First-principles data

## La2PSe [P4/mmm], on the lattice of La2AsSe
optPBE-vdW results
electronic density of states near the Fermi level (within about 0.2 eV): 0.445 states/eV per atom
mean Fermi velocity ⟨v_F⟩: 5.867 10⁵ m/s
isotropically averaged Drude plasma energy: 3.817 eV
in-plane Drude plasma frequency: 3.807 eV
unscreened plasma frequency along c: 3.837 eV
ρ × λ (directional average): 21.21 10⁻¹⁶ Ω m²